At the DFT-r2SCAN level, orthorhombic UCrC2 (Pnma) shows a total magnetic moment of 0.00 μB/formula unit.